## KZnP (potassium zinc phosphide) [P6_3/mmc]
r2SCAN meta-GGA results
total spin moment: 0.00 μB per formula unit

## triiron aluminide (Fe3Al) [P6_3/mmc]
DFT (PBEsol) results
total spin moment: 6.31 μB per formula unit

## IrBe intermetallic [Cmcm]
DFT (PBE) results
total spin moment: 0.00 μB per formula unit

## OsSb2O7 [Cc]
r²SCAN+rVV10 results
total spin moment: 0.00 μB per formula unit